{"compound": "AsO5S", "space_group": "P-1, #2", "method": "r²SCAN", "mean Bader effective charge Q_B of As [e]": 2.41, "mean Bader effective charge Q_B of S [e]": 4.07, "mean Bader effective charge Q_B of O [e]": -1.30}
{"compound": "CoF8FeNa2", "space_group": "Cmmm, #65", "method": "r2SCAN+U", "E_above_hull [meV per atom]": 24, "density [g/cm³]": 3.41}
{"compound": "Ca3OZn", "space_group": "Pm-3m, #221", "system": "(210)-oriented surface", "method": "r²SCAN", "vacuum work function [eV]": 2.9}
{"compound": "aluminum arsenide", "system": "H–Te defect pair (H_i–Te_As)", "method": "HSE06", "remark": "Te_As–H_i(+2) is lower with its parts further apart", "association energy (Te_As^{+} + H_i^{+} ⇌ (Te_As–H_i)^{2+}, energy cost of separating the pair) [eV]": -0.47}
{"compound": "Zr2N", "space_group": "P-3m1", "method": "r²SCAN", "bare conduction-electron plasma energy E_p [eV]": 3.45, "lowest plasmon energy [eV]": 15.67, "solar absorptance of an opaque sample [%]": 49, "luminous transmittance of a 10 nm thick film [%]": 29, "bandwidth of hyperbolic dispersion [eV]": 0.00, "average interband ε₂ between 800 and 2500 nm": 24}
{"compound": "skutterudite Co4KSb12", "method": "r2SCAN+rVV10", "atomic volume [Å³/atom]": 22}
{"compound": "C15H7FO2", "space_group": "P-1, #2", "method": "r2SCAN+rVV10", "elastic constant C24 [GPa]": 1.3, "elastic constant C25 [GPa]": -1.6, "elastic constant C26 [GPa]": 3.7, "elastic constant C34 [GPa]": -8.2, "elastic constant C35 [GPa]": -8.5, "elastic constant C36 [GPa]": 3.2}
{"compound": "talc-1A (H2Mg3O12Si4)", "method": "r2SCAN+rVV10", "elastic constant C45 [GPa]": -12.6, "elastic constant C46 [GPa]": 0.1, "elastic constant C56 [GPa]": -0.5}